Compound; Space group; Functional; Remark; Cell volume per atom [Å³/atom]
YAg₅Sb; P4/mmm; HSE06 hybrid DFT; doubtful: it relaxed to a cell whose proportions differ from the given one's by over 8%; 22.3